formula & symmetry & functional & unit cell volume [Å³] & number of atoms in the cell \\
\hline
V2Tc2CoSi & P-3m1 & r²SCAN & 76.44 & 6 \\